At the r2SCAN level, La2GaAlO6 in C2/m shows a unit cell volume (20 atoms) of 226.8 Å³.
At the r2SCAN+rVV10 level, SnS$_2$ (tin disulfide) in R$\bar{3}$m shows a unit cell volume (hexagonal axes) of 417.1 Å³ and a number of atoms in the cell of 18.